First-principles data

## Cd2 Dy1 Mg4 Yb1 in P-4m2, #115
PBEsol, quasi-harmonic to first order, at constant pressure, with the electrons' part, if any results
heat capacity at constant pressure at 300 K by PBEsol: 200.0 J/(mol K)

## FeCoB2 in Pmc21
PBEsol, quasi-harmonic to first order, at constant pressure, with the electrons' part, if any results
heat capacity at constant pressure at 300 K by PBEsol: 74.4 J/(mol K)

## C2 Co1 U1 in P4/nmm, #129
PBEsol, quasi-harmonic to first order, at constant pressure, with the electrons' part, if any results
heat capacity at constant pressure at 300 K by PBEsol: 80.0 J/(mol K)